Na2CdSTe [P3m1, No. 156]
functional: r²SCAN
remark: without LO-TO splitting
maximum zone-center phonon frequency (no LO-TO splitting): 253 cm⁻¹

Na2ThBr3Cl3 [P31m, No. 157]
functional: PET-OMat-S+D3(BJ) (machine-learned potential)
V/N: 30.4 Å3/atom

Y2ZnAl [P4/mmm], neutral H interstitial, 32-atom cell
functional: HSE12s
N(E) within ~0.4 eV of E_F: 0.456 states/eV per atom

Ge2Ta2O7 [Cmc21], electrons
functional: HSE06 with spin–orbit coupling
S (900 K, doping 1e+18 cm⁻³): -644 μV/K
S (900 K, doping 1e+19 cm⁻³): -446 μV/K
S (900 K, doping 1e+20 cm⁻³): -252 μV/K
S (900 K, doping 1e+21 cm⁻³): -96 μV/K